[r2SCAN meta-GGA] Ba2Pd4Ga3Ge in P-4m2: spectral extent of optical hyperbolicity = 0.00 eV, average interband ε₂ between 800 and 2500 nm = 42
[r2SCAN meta-GGA] orthorhombic ScMgIn₂ in Cmcm, orthorhombic: spectral extent of optical hyperbolicity = 0.00 eV, average interband ε₂ between 800 and 2500 nm = 37
[r2SCAN meta-GGA] MnRhGa2 in P4/mmm: spectral extent of optical hyperbolicity = 0.00 eV, average interband ε₂ between 800 and 2500 nm = 21
[r2SCAN meta-GGA] tetragonal Y₅AuGa₄ in P4/mmm, tetragonal: spectral extent of optical hyperbolicity = 0.00 eV, average interband ε₂ between 800 and 2500 nm = 38